Calculated properties

r2SCAN predicts that Na3AgF6 in P2_1/c has a theoretical smallest valence-to-conduction band separation at the same k-point of 2.27 eV.

r2SCANh predicts that SrYBi3Nb2O11Te in P2_1 has a theoretical smallest valence-to-conduction band separation at the same k-point of 2.23 eV, a crystal density of 7.29 g cm⁻³ and an E_hull (compound itself excluded from the hull) of 38 meV per atom.